Calculated properties

Crystal & Space group & System & Theory & Remark & Result \\
\hline
NaAsO3NH3 & P63 & - & r²SCAN & - & electron density of states mass 0.49 m_e; effective density of conduction states at 300 K 8.7e+18 per cm³; distance to the next conduction band 1.66 eV; hole mass 22 m_e; hole density of states mass 29 m_e; effective density of valence states at 300 K 4e+21 per cm³ \\
ScPt$_3$Si$_2$ & C2/m & - & r²SCAN & - & nearest neighbours (Pt–Si) 2.30 Å; nearest neighbours (Sc–Pt) 2.87 Å; nearest neighbours (Sc–Si) 2.92 Å \\
RbReCl$_6$ & R$\bar{3}$ & - & GGA-PBEsol & without LO-TO splitting & highest zone-center phonon 374 cm⁻¹ \\
amorphous Al$_2$O$_3$/Tl$_3$Ir interface & - & - & r2SCAN with HSE06 band edges & a learned potential made the glass; doubtful & hole barrier 4.654 eV \\
ZrCo$_3$Ga$_2$ & P$\bar{3}$m1 & - & r²SCAN & - & states at the Fermi level 0.28 per eV per atom \\
WPtCd & P4/nmm & - & GGA-PBEsol & - & density of states within about 0.2 eV of the Fermi level 0.437 states/eV per atom; shear modulus (Hill average) 49.08 GPa; Young's modulus (Hill average) 134.2 GPa; elastic constant C11 392.3 GPa; elastic constant C12 85.45 GPa; elastic constant C13 97.06 GPa \\
Ni$_2$AuIn$_4$ & R$\bar{3}$m & - & r²SCAN & - & elastic constant (C11) 116 GPa; elastic constant (C12) 76.8 GPa; elastic constant (C13) 77.4 GPa; elastic constant (C33) 138 GPa; elastic constant (C44) 41.6 GPa; elastic constant (C14) -4.3 GPa \\
Sr6AlMo3O14 & C2 & - & r2SCAN+U and HSE06 & - & electronic permittivity 6.31; ionic permittivity 15.9; refractive index 2.51; birefringence 0.489; reflectance below the gap 0.185; electronic polarisability 48.4 Å³ per formula unit \\
Pb3SeS2 & C2/c & - & r²SCAN & - & r2SCAN gap without the coupling 0.62 eV \\
TiGeO$_4$ & Cmmm & temperature: 300, grain: 20 & GGA-PBEsol & - & lattice thermal conductivity along c at 300 K by the Boltzmann equation in PBEsol 24.64 W/(m K) \\
GdNiAl & P$\bar{6}$2m & - & r²SCAN & - & interband ε2 (3 eV) 13; interband ε2 (5 eV) 7.1 \\
Ba$_4$Zr$_3$TiO$_{12}$ & I4mm & - & r²SCAN & - & nearest neighbours (Ti–O) 1.92 Å; nearest neighbours (Zr–O) 2.06 Å; nearest neighbours (Ba–O) 2.91 Å \\
Eu7Cl2F12 & P-6 & at 300 K & r²SCAN & - & lattice thermal conductivity within one 100 nm grain (a) 0.99 W/(m K); lattice thermal conductivity within one 100 nm grain (b) 0.99 W/(m K); lattice thermal conductivity within one 100 nm grain (c) 1.2 W/(m K) \\
Ca2ZnIrO6 & C2/m & - & r²SCAN & - & formation energy -1.99 eV per atom \\
Y$_3$GaN & Pm$\bar{3}$m & - & GGA-PBEsol & - & density 5.63 g/cm³; energy above competing phases -40 meV/atom; states at Fermi level 0.36 per eV per atom \\
In$_2$Se$_3$ (indium(III) selenide) & Cc & - & r2SCAN+rVV10 & - & electron density of states mass 0.15 m_e; effective density of conduction states at 300 K 1.4e+18 per cm³; distance to the next conduction band 0.87 eV; hole mass 0.72 m_e; hole density of states mass 1.3 m_e; effective density of valence states at 300 K 3.6e+19 per cm³ \\